First-principles data

compound  symmetry  functional  fraction of the bulk semilocal band gap retained at the surface [%]
Hf2N2Te  Immm  derived from a search for surface states (r2SCAN)  100